Simulation summary

With r2SCAN+U, we obtain for TiNaCs₂F₆ (C2/m, No. 12) a mean Bader atomic volume of cesium of 32.3 Å3, a mean Bader atomic volume of sodium of 8.2 Å3, a mean Bader atomic volume of titanium of 7.9 Å3 and a mean Bader atomic volume of fluorine of 15.3 Å3. Calculations on BaGeTeO₆ (P312, No. 149) with r2SCAN yield a mean Bader atomic volume of barium of 25.9 Å3, a mean Bader atomic volume of germanium of 6.2 Å3, a mean Bader atomic volume of tellurium of 8.7 Å3 and a mean Bader atomic volume of oxygen of 15.2 Å3. With r2SCAN, we obtain for Zn₂Rh₄MnZr (P4/mmm, No. 123) a mean Bader atomic volume of zirconium of 11.9 Å3, a mean Bader atomic volume of manganese of 10.4 Å3, a mean Bader atomic volume of rhodium of 17.6 Å3 and a mean Bader atomic volume of zinc of 11.4 Å3. With r2SCAN+rVV10, we obtain for C15H18N4 (P-1) a mean Bader atomic volume of carbon of 9.5 Å3, a mean Bader atomic volume of hydrogen of 6.5 Å3 and a mean Bader atomic volume of nitrogen of 14.3 Å3.